Simulation summary

Within r²SCAN+rVV10, SrLaSe2 [P4/mmm] is found to have a distance to the convex hull of 38 meV/atom, a crystal binding energy relative to isolated atoms of 5.19 eV per atom, a Fermi-level density of states of 0.36 per eV per atom, a bare linear specific-heat coefficient γb of 3.40 mJ/(mol K²) and a calculated density of 5.52 g/cm^3.

Within r²SCAN, tetragonal Al2 Fe1 Hf2 Ir2 Mg1 [P-4m2, No. 115] is found to have a distance to the convex hull of 88 meV/atom, a crystal binding energy relative to isolated atoms of 5.74 eV per atom, a Fermi-level density of states of 0.45 per eV per atom, a bare linear specific-heat coefficient γb of 8.48 mJ/(mol K²), a calculated density of 11.55 g/cm^3 and a SOC-corrected formation energy of -0.682 eV per atom.

Within r²SCAN, orthorhombic Ta1 W2 [Cmcm, No. 63] is found to have a distance to the convex hull of 6 meV/atom, a crystal binding energy relative to isolated atoms of 8.08 eV per atom, a Fermi-level density of states of 0.39 per eV per atom, a bare linear specific-heat coefficient γb of 2.76 mJ/(mol K²), a calculated density of 18.42 g/cm^3 and a SOC-corrected formation energy of -0.109 eV per atom.

orthorhombic C4 P1 Zr6 [Cmcm, No. 63] was studied in r²SCAN, where its distance to the convex hull equals 0.0 meV/atom, its crystal binding energy relative to isolated atoms equals 7.28 eV per atom, its Fermi-level density of states equals 0.18 per eV per atom, its bare linear specific-heat coefficient γb equals 4.7 mJ/(mol K²) and its calculated density equals 6.36 g/cm^3.

Within r²SCAN, tetragonal Hf1 Nb4 Ta5 [P4/mmm, No. 123] is found to have a distance to the convex hull of 42 meV/atom, a crystal binding energy relative to isolated atoms of 7.15 eV per atom, a Fermi-level density of states of 1.32 per eV per atom, a bare linear specific-heat coefficient γb of 31.2 mJ/(mol K²), a calculated density of 13.09 g/cm^3 and a SOC-corrected formation energy of 0.035 eV per atom.

rhombohedral Al6 Ge4 La2 Pt1 [R-3m, No. 166] was studied in r²SCAN, where its distance to the convex hull equals 0.0 meV/atom, its crystal binding energy relative to isolated atoms equals 4.58 eV per atom, its Fermi-level density of states equals 0.23 per eV per atom, its bare linear specific-heat coefficient γb equals 7.0 mJ/(mol K²), its calculated density equals 5.57 g/cm^3 and its SOC-corrected formation energy equals -0.688 eV per atom.

tetragonal Au4 Sn6 Sr1 [I-42m, No. 121] was studied in r²SCAN, where its distance to the convex hull equals 76 meV/atom, its crystal binding energy relative to isolated atoms equals 3.43 eV per atom, its Fermi-level density of states equals 0.28 per eV per atom, its bare linear specific-heat coefficient γb equals 7.3 mJ/(mol K²), its calculated density equals 9.21 g/cm^3 and its SOC-corrected formation energy equals -0.251 eV per atom.

hexagonal C1 Zn1 [P63/mmc, No. 194] was studied in r²SCAN+rVV10, where its distance to the convex hull equals 90 meV/atom, its crystal binding energy relative to isolated atoms equals 4.61 eV per atom, its Fermi-level density of states equals 0.14 per eV per atom, its bare linear specific-heat coefficient γb equals 0.64 mJ/(mol K²) and its calculated density equals 4.89 g/cm^3.